We ran HSE06+SOC on electrons in Ba4Se3S in R-3m and found that its Seebeck coefficient S at T = 600 K and doping concentration 1e+18 cm⁻³ is -584 μV K⁻¹, its Seebeck coefficient S at T = 600 K and doping concentration 1e+19 cm⁻³ is -387 μV K⁻¹, its Seebeck coefficient S at T = 600 K and doping concentration 1e+20 cm⁻³ is -198 μV K⁻¹ and its Seebeck coefficient S at T = 600 K and doping concentration 1e+21 cm⁻³ is -53 μV K⁻¹.

We ran HSE06+SOC on conduction-band electrons in LuCuS2 in P3m1, no. 156 and found that its Seebeck coefficient S at T = 600 K and doping concentration 1e+18 cm⁻³ is -714 μV K⁻¹, its Seebeck coefficient S at T = 600 K and doping concentration 1e+19 cm⁻³ is -516 μV K⁻¹, its Seebeck coefficient S at T = 600 K and doping concentration 1e+20 cm⁻³ is -321 μV K⁻¹ and its Seebeck coefficient S at T = 600 K and doping concentration 1e+21 cm⁻³ is -142 μV K⁻¹.

We ran r2SCAN+SOC on conduction-band electrons in high-temperature LaBO3 and found that its Seebeck coefficient S at T = 600 K and doping concentration 1e+18 cm⁻³ is -746 μV K⁻¹, its Seebeck coefficient S at T = 600 K and doping concentration 1e+19 cm⁻³ is -547 μV K⁻¹, its Seebeck coefficient S at T = 600 K and doping concentration 1e+20 cm⁻³ is -350 μV K⁻¹ and its Seebeck coefficient S at T = 600 K and doping concentration 1e+21 cm⁻³ is -161 μV K⁻¹.

When conduction-band electrons in Sr2MgSb2 in Cmc21, no. 36 is calculated with r2SCAN+SOC, the Seebeck coefficient S at T = 600 K and doping concentration 1e+18 cm⁻³ is -475 μV K⁻¹, the Seebeck coefficient S at T = 600 K and doping concentration 1e+19 cm⁻³ is -280 μV K⁻¹ and the Seebeck coefficient S at T = 600 K and doping concentration 1e+20 cm⁻³ is -113 μV K⁻¹.